First-principles data

Within r²SCAN+rVV10, tetragonal RbCaCl$_3$ [I4/mcm] is found to have a unit-cell volume (20 atoms) of 589.2 Å³.
Within hybrid DFT (HSE06), rhombohedral La$_3$SO$_3$ [R$\bar{3}$] is found to have a unit-cell volume (hexagonal axes) of 876.0 Å³ and a number of formula units Z of 6.
Within MACE-MPA-0 (machine-learned potential), orthorhombic Zn$_2$HgSSe$_2$ [Cmc2$_1$] is found to have a unit-cell volume of 591.6 Å³ and a number of atoms in the cell of 24.
Within PET-OMAD-S (machine-learned potential), cubic TaW$_2$Mo [Fm$\bar{3}$m] is found to have a unit-cell volume (16 atoms) of 256.0 Å³ and a volume per atom of 16.00 Å³.
Within DFT (r2SCAN), monoclinic Al$_4$In$_2$P$_2$As$_3$Sb [Cm] is found to have a unit-cell volume (24 atoms) of 594.2 Å³.
Within SevenNet-l3i5 (machine-learned potential), tetragonal Ba$_2$ZrNbO$_6$ [P4/mmm] is found to have a unit-cell volume of 148.6 Å³ and a number of formula units Z of 1.
tetragonal In$_2$GaPBi$_2$ [I$\bar{4}$m2] was studied in DFT (LDA), where its unit-cell volume (Z = 2) equals 364.6 Å³.
Within rev-vdW-DF2, ScInS3 [Cmc21] is found to have a unit-cell volume (20 atoms) of 466.2 Å³.
Within DFT-PBEsol, Mo3InSe3 [P63/m] is found to have a unit-cell volume of 296.6 Å³ and a number of atoms in the cell of 14.
C4N5S3 [P-1] was studied in r²SCAN+rVV10, where its unit-cell volume (24 atoms) equals 319.6 Å³.
Sn3S3Se2Te [P3m1] was studied in rVV10, where its unit-cell volume (9 atoms) equals 232.4 Å³.
Within r²SCAN+rVV10, orthorhombic K$_2$MgZnP$_2$ [Ibam] is found to have a unit-cell volume (24 atoms) of 556.8 Å³.
monoclinic AuIn [Cm] was studied in DFT (r2SCAN), where its unit-cell volume equals 258.4 Å³ and its number of formula units Z equals 6.
monoclinic Ge$_4$SiC$_5$ [Cm] was studied in MACE-MPA-0 (machine-learned potential), where its unit-cell volume (20 atoms) equals 241.6 Å³.
monoclinic BaSr$_3$Zn$_2$As$_2$Sb$_2$ [Pm] was studied in MACE-MPA-0 (machine-learned potential), where its unit-cell volume equals 327.2 Å³ and its number of formula units Z equals 1.
Within DFT (r2SCAN), monoclinic LuZnF$_5$ [C2/c] is found to have a unit-cell volume of 396.2 Å³ and a number of atoms in the cell of 28.
Sr2AgGa [Amm2] was studied in DFT (r2SCAN), where its unit-cell volume (Z = 2) equals 252.0 Å³.
Within DFT (r2SCAN), hexagonal BaMn$_2$Ga$_9$ [P6/mmm] is found to have a unit-cell volume of 225.6 Å³, a number of formula units Z of 1 and a volume per atom of 18.80 Å³.
Within r²SCAN+rVV10, monoclinic CsSbS$_2$ [C2/c] is found to have a unit-cell volume (16 atoms) of 568.2 Å³.
Within DFT (r2SCAN), tetragonal HfNb$_4$N [I4/mmm] is found to have a unit-cell volume (12 atoms) of 195.7 Å³ and a volume per atom of 16.31 Å³.
Within DFT (r2SCAN), tetragonal AgZn$_2$InS$_4$ [I$\bar{4}$2m] is found to have a unit-cell volume of 350.7 Å³ and a number of atoms in the cell of 16.
Within DFT (r2SCAN), monoclinic SrLaMnSbO$_6$ [Pc] is found to have a unit-cell volume (20 atoms) of 264.2 Å³ and a volume per atom of 13.21 Å³.
tetragonal Co$_2$B [I4/mcm] was studied in PET-OMat-S (machine-learned potential), where its unit-cell volume (Z = 4) equals 103.9 Å³.
RhPd8As [C2/m] was studied in DFT-PBE, where its unit-cell volume equals 610.8 Å³ and its number of formula units Z equals 4.